Within PET-OMAD-S (machine-learned potential), SrMg2InZn [#107] is found to have a unit cell volume of 252.8 Å³ and a number of atoms in the cell of 10. BiAuSeS [#160] was studied in r²SCAN+rVV10, where its unit cell volume (hexagonal axes) equals 357.2 Å³ and its number of atoms in the cell equals 12. Within DFT (PBEsol), SrAlSiO4F [#15] is found to have a unit cell volume (Z = 4) of 365.9 Å³. Within DFT-LDA, TaNb2Mn [#71] is found to have a cell volume V of 124.3 Å³ and a number of atoms in the cell of 8. Tl2Ga2AlN5 [R3m] was studied in DFT (r2SCAN), where its unit cell volume (hexagonal axes) equals 402.4 Å³, its number of formula units Z equals 3 and its volume per atom equals 13.41 Å³. Within r²SCAN+rVV10, U3Sb2As3 [P21/m] is found to have a unit cell volume (16 atoms) of 396.0 Å³. Within LDA+U, NaDyS2 [#166] is found to have a cell volume (hexagonal axes, Z = 3) of 254.7 Å³ and a volume per atom of 21.23 Å³. Within DFT (PBEsol), MgScPd4Ga2 [#166] is found to have a unit cell volume (hexagonal axes) of 364.0 Å³, a number of formula units Z of 3 and a volume per atom of 15.16 Å³. Within hybrid DFT (HSE06), ZnAlCrO4 [#74] is found to have a unit cell volume of 276.1 Å³ and a number of formula units Z of 4. Within DFT (PBE), FeCo5Ge4 [Cm] is found to have a volume of the conventional unit cell (Z = 2) of 262.2 Å³ and a volume per atom of 13.11 Å³. Ru2CuO6 [P42/mnm] was studied in MACE-MPA-0 (machine-learned potential), where its volume of the unit cell (Z = 2) equals 194.3 Å³ and its volume per atom equals 10.80 Å³. Within DFT (PBEsol), PtRhNiAl3 [#156] is found to have a conventional cell volume (Z = 1) of 78.93 Å³.